Simulation summary

hexagonal NdZnGe (neodymium zinc germanide) (P6_3/mmc) / DFT-r2SCAN / volume of the unit cell: 261.2 Å³ / number of formula units Z: 4 / volume per atom: 21.77 Å³
GeAsSe (C2/m) / r2SCAN+rVV10 / volume of the unit cell: 298.7 Å³ / number of atoms in the cell: 12
monoclinic Sb1 Si2 Te1 Zr2 (P2_1/m) / DFT-r2SCAN / volume of the unit cell (12 atoms): 249.8 Å³
Mo3CrAl2C2 (P3m1) / DFT-PBEsol / volume of the unit cell (8 atoms): 100.0 Å³
orthorhombic PdRuO4 (palladium ruthenium oxide) (Cmmm) / DFT-r2SCAN / volume of the unit cell: 127.7 Å³ / number of atoms in the cell: 12
CsKAg2Te2 (P-3m1) / DFT-PBEsol / volume of the unit cell: 200.4 Å³ / number of formula units Z: 1 / volume per atom: 33.39 Å³
RbK2Cu3P2 (R-3m) / DFT-r2SCAN / volume of the unit cell (hexagonal axes, Z = 3): 568.0 Å³ / volume per atom: 23.67 Å³
orthorhombic WTa3O8 (tungsten tantalum oxide) (Pmmm) / DFT-PBE / volume of the unit cell (12 atoms): 142.2 Å³ / volume per atom: 11.85 Å³
orthorhombic Ba1 Ge1 Se4 Zn1 (I222) / DFT-r2SCAN / volume of the unit cell: 408.9 Å³ / number of formula units Z: 2
tetragonal TiSnO4 (titanium tin oxide) (I-4m2) / MACE-MPA-0 (machine-learned potential) / volume of the unit cell: 156.4 Å³ / number of atoms in the cell: 12 / volume per atom: 13.04 Å³
tetragonal intermetallic BaPtAl3 (I4mm) / DFT-r2SCAN / volume of the unit cell: 221.4 Å³ / number of atoms in the cell: 10
tetragonal PbNiBiF (lead nickel bismuth fluoride) (P4/nmm) / DFT-PBEsol / volume of the unit cell (Z = 2): 159.7 Å³
hexagonal Cl1 Cs2 P1 Zr1 (P-6m2) / PET-OMat-S (machine-learned potential) / volume of the unit cell: 203.0 Å³ / number of atoms in the cell: 5
KTiCl3 (C2/m) / r2SCAN+U+rVV10 / volume of the unit cell (20 atoms): 507.6 Å³
TiVGe2Si2 (F222) / DFT-PBE / volume of the unit cell: 346.5 Å³ / number of formula units Z: 4
trigonal Al2 As2 Te5 (P-3m1) / vdW-DF-cx / volume of the unit cell: 236.4 Å³ / number of atoms in the cell: 9 / volume per atom: 26.27 Å³